Computed values

W2O3(PO4)2 [Pnma] by r2SCAN meta-GGA => rigidity modulus 40.7 GPa, E 95.2 GPa, Poisson's ratio 0.17, density 5.06 g/cm³, bulk modulus 38.4 GPa, universal anisotropy index A^U 2.0
BaSrAg5Al5 [Amm2] by r2SCAN meta-GGA => magnitude of the Sr quadrupole coupling constant 26.5 MHz, highest Sr NQR frequency 4.31 MHz
RbHoS2 [R-3m], for T = 300 K by r2SCAN+rVV10 => third-order anharmonic force in classically sampled thermal configurations as a percent of the harmonic force 20, percent 4-phonon contribution to τ⁻¹ of heat-carrying phonons 11, percentage contribution of tunneling to thermal conductivity 2
monoclinic SiAs, for T = 300 K by r2SCAN+rVV10 => median velocity of phonons carrying heat along the best-conducting direction 2.3 km/s, median τph (heat carriers, highest-κ direction) 43 ps
Mo3MnB4 [Pmm2], (001) surface by RPBE => energy of hydrogen adsorption with the revised Perdew–Burke–Ernzerhof (RPBE) functional 0.021 eV, RPBE Ead(CO) -1.38 eV, ΔE(*H) − ΔE(*CO) (GGA-RPBE) 1.40 eV
fcc Co(111)/cubic BaF2(111) by r2SCAN+rVV10 => minimum interfacial distance 2.14 Å, interfacial dipole 2.01 eV
C14H12N2S4 [P21/c] by r2SCAN+rVV10 => Vzz(N) -7.47 ×10²¹ V/m², electric field gradient asymmetry η at the nitrogen nucleus 0.21, magnitude of the N quadrupole coupling constant 3.69 MHz, highest N NQR frequency 2.96 MHz
AgMnOSe [P4/nmm] by r2SCAN meta-GGA => calculated band gap 0.00 eV